Computed values

| Formula | Case | Functional | Remark | Result |
|---|---|---|---|---|
| indium impurity on the Si site at the C49 TiSi2(010)/Si(001) interface | 1.69 × 10¹⁴ atoms per square centimeter | DFT-r2SCAN | a nearly equal site gives another shift; the contact is strongly strained; an idealized interface; this method failed its lab check | impurity energy at the interface relative to the Si interior -1.11 eV; ΔE_seg from C49-TiSi2 -1.49 eV; ΔE_partition (Si → C49-TiSi2) 0.37 eV |
| B substituting for Si at the CoSi(001)/Si(001) interface | 1.35 × 10¹⁴ atoms per square centimeter | DFT-r2SCAN | the contact is strongly strained; the reference site may not be converged; an idealized interface; this method failed its lab check | impurity energy at the interface relative to the Si interior -0.75 eV; segregation energy from bulk CoSi -1.19 eV; relative solute energy in bulk CoSi (solute in bulk Si taken as zero) 0.44 eV |